Simulation summary

## SrPd4Sn12 in Im-3
r2SCAN meta-GGA results
energy of formation: -0.32 eV/atom

## VTi2Se6 in R-3, rhombohedral
DFT (PBEsol) results
remark: doubtful: it includes the strain energy of another functional's geometry
energy of formation: -0.95 eV/atom

## RuCoGa2 in P4/mmm, tetragonal
PET-OMat-S (machine-learned potential) results
energy of formation: -0.27 eV/atom

## gupeiite (Fe3Si)
DFT (PBEsol) results
energy of formation: -0.36 eV/atom
observed: formation enthalpy -94.1 kJ/mol (298 K)

## Rb2NpBr2Cl4 in I4/mmm, tetragonal
r²SCAN+rVV10 results
energy of formation: -2.17 eV/atom

## TiNbFe2 in P4/mmm, tetragonal
r2SCAN meta-GGA results
energy of formation: -0.07 eV/atom

## Fe2MnAl in F-43m, cubic
r2SCAN meta-GGA results
energy of formation: -0.17 eV/atom

## TmAlSi in Cmcm, orthorhombic
r2SCAN meta-GGA results
energy of formation: -0.66 eV/atom

## NbFeRuGa in F-43m, cubic
r2SCAN meta-GGA results
energy of formation: -0.31 eV/atom

## NbNi7 in P-6m2
DFT (PBEsol) results
energy of formation: -0.12 eV/atom

## Cr2CAs in P63/mmc
DFT (PBEsol) results
energy of formation: -0.14 eV/atom

## Pu4LuCo3 in I4/mcm, tetragonal
r2SCAN meta-GGA results
remark: doubtful
energy of formation: -0.08 eV/atom